Calculated properties

Q: What does r2SCAN meta-GGA give for Gd2MgGeO6 (space group P21/c)?
A: The net moment is 0.00 μB per formula unit.

Q: What does r2SCAN meta-GGA give for RbBa2SbS5 (space group I4/mcm)?
A: The net moment is 0.00 μB per formula unit.

Task: estimate the DFT (PBEsol) result for Mn6SiGe (space group P4/mmm) (remark: doubtful).
Answer: net moment 2.07 μB per formula unit

Q: What does HSE06+D3 give for LiPbCl3 (space group Cmc21)?
A: The net moment is 0.00 μB per formula unit.

Q: What does r2SCAN+rVV10 give for BaSrPtTe (space group F-43m)?
A: The net moment is 0.00 μB per formula unit.

Task: estimate the DFT (PBEsol) result for Fe2PtNi (space group R3m) (remark: doubtful; another spin order may be lower).
Answer: net moment 6.27 μB per formula unit

Q: What does DFT (PBE) give for PbIrO3 (space group Fd-3m)?
A: The net moment is 0.00 μB per formula unit.

Q: What does r2SCAN meta-GGA give for ZrTaSi4 (space group F222)?
A: The net moment is 0.00 μB per formula unit.